{"formula": "W3RhP2", "sg": "R-3m", "xc": "r²SCAN+rVV10", "magnetic moment [μB per formula unit]": 0.00}
{"formula": "CsRh8Sb5", "sg": "P4/mmm", "xc": "DFT (r2SCAN)", "magnetic moment [μB/formula unit]": 0.00}
{"formula": "Cr₂Rh₃Cu", "sg": "No. 123", "xc": "DFT (r2SCAN)", "magnetic moment per formula unit [μB]": 0.00}
{"formula": "Ca2C3", "sg": "Pnnm", "xc": "DFT (r2SCAN)", "total spin moment [μB per formula unit]": 0.00}
{"formula": "iron mononitride", "sg": "No. 194", "xc": "DFT (PBE)", "remark": "other calculations of this phase find no net moment", "net magnetic moment [μB per formula unit]": 1.66}
{"formula": "Pb₂V₂Te₅", "sg": "No. 164", "xc": "DFT (LDA)", "remark": "another spin order may be lower", "magnetic moment [μB/formula unit]": 4.14}
{"formula": "Hf₃SnO₂(AsO₄)₄", "sg": "No. 12", "xc": "DFT (r2SCAN)", "net moment [μB/formula unit]": 0.00}
{"formula": "Li₃InSiTeSe₄", "sg": "No. 4", "xc": "DFT (r2SCAN)", "magnetic moment per formula unit [μB]": 0.00}
{"formula": "LiMgPdSn-type VFeCoAl", "xc": "DFT (r2SCAN)", "magnetic moment [μB per formula unit]": 0.00}
{"formula": "DyCo2Ge2", "sg": "I4/mmm", "xc": "DFT (r2SCAN)", "remark": "4f moments left out", "magnetic moment [μB/formula unit]": 0.00}
{"formula": "CaLaSi₂H₂", "sg": "No. 38", "xc": "DFT (r2SCAN)", "total magnetic moment per formula unit [μ_B]": 0.00}
{"formula": "Ni2GaGeO6", "sg": "R3", "xc": "r²SCAN+U", "magnetic moment [μB/formula unit]": 3.0}
{"formula": "Li₇TiSi", "sg": "No. 156", "xc": "DFT (r2SCAN)", "remark": "the magnetic order is undecided", "total magnetic moment per formula unit [μ_B]": 1.83}
{"formula": "ZnWSiN₄", "sg": "No. 33", "xc": "DFT (r2SCAN)", "total magnetic moment per formula unit [μB]": 0.00}
{"formula": "Fe₄Ru₄AlSi₇", "sg": "No. 215", "xc": "DFT (r2SCAN)", "magnetic moment [μB per formula unit]": 0.00}
{"formula": "alpha-CoI2", "sg": "P-3m1", "xc": "PBE+U", "remark": "in its own antiferromagnetic order", "magnetic moment [μB/formula unit]": 0.00}
{"formula": "RbPb2Cl5", "sg": "I4/mcm", "xc": "r²SCAN+rVV10", "total spin moment [μB/formula unit]": 0.00}
{"formula": "AuNiVF₆", "sg": "No. 102", "xc": "PBE+U", "remark": "another spin order may be lower", "total magnetic moment per formula unit [μ_B]": 4.00}
{"formula": "SrPdAl", "sg": "No. 57", "xc": "DFT (r2SCAN)", "net moment [μB/formula unit]": 0.00}
{"formula": "Na₄Sn₄(C₂O₄)₃F₆", "sg": "No. 2", "xc": "DFT (r2SCAN)", "magnetic moment per formula unit [μB]": 0.00}
{"formula": "Co₂Ni₂Be₃P", "sg": "No. 115", "xc": "DFT (r2SCAN)", "magnetic moment per formula unit [μB]": 0.00}
{"formula": "MnRh₂Al", "sg": "No. 225", "xc": "DFT (PBEsol)", "remark": "other calculations of this phase find no net moment", "net magnetic moment [μB/formula unit]": 4.07}
{"formula": "NbTe2", "sg": "R-3m", "xc": "r²SCAN+rVV10", "magnetic moment per formula unit [μB]": 0.01}
{"formula": "Sc₃GaO₆", "sg": "No. 148", "xc": "DFT (r2SCAN)", "total magnetic moment per formula unit [μB]": 0.00}
{"formula": "Ni2SeS", "sg": "I-42d", "xc": "DFT (r2SCAN)", "net moment [μB/formula unit]": 0.55}
{"formula": "Mn₂Pt₃Ni₃", "sg": "No. 47", "xc": "DFT (PBEsol)", "net moment per formula unit [μB]": 9.01}
{"formula": "La₃Si₂", "sg": "No. 127", "xc": "vdW-DF-cx", "total spin moment [μB per formula unit]": 0.00}
{"formula": "SrHgSi", "sg": "P63/mmc", "xc": "DFT (r2SCAN)", "total magnetic moment [μB per formula unit]": 0.00}
{"formula": "La₂O", "sg": "No. 123", "xc": "DFT (r2SCAN)", "net moment per formula unit [μB]": 0.00}
{"formula": "Sc₃ON", "sg": "No. 148", "xc": "DFT (r2SCAN)", "remark": "the magnetic order is undecided", "magnetic moment [μB/formula unit]": 1.42}
{"formula": "Cu₂₃O₁₂", "sg": "No. 164", "xc": "r²SCAN+U+rVV10", "remark": "the magnetic order is undecided", "total magnetic moment per formula unit [μB]": 0.92}
{"formula": "CoPd₄Ni₃", "sg": "No. 156", "xc": "HISS", "remark": "another spin order may be lower", "magnetic moment per formula unit [μB]": 6.17}